DFT results

Q: What does r2SCAN meta-GGA give for orthorhombic Cs2 Se4 Te1 (space group Cmcm) (species: O2, start: crystal)?
A: The exothermicity of the O2 uptake reaction is 3.12 eV per molecule and the first-step O2 uptake by mass is 5.1 %.

Q: What does r²SCAN+rVV10 give for K2SbAs3Te2 (space group P-1) (remark: the crystal is unstable)?
A: The exothermicity of the O2 uptake reaction is 5.16 eV per molecule.

Task: estimate the r2SCAN meta-GGA result for trigonal C1 Mg6 Si1 Ti2 (space group P3m1) (species: O2).
Answer: exothermicity of the O2 uptake reaction 11.89 eV per molecule and first-step O2 uptake by mass 32.5 %

Q: What does r2SCAN meta-GGA give for cubic Mg1 Pd1 Sn1 (space group F-43m) (species: O2)?
A: The exothermicity of the O2 uptake reaction is 10.95 eV per molecule and the first-step O2 uptake by mass is 2.1 %.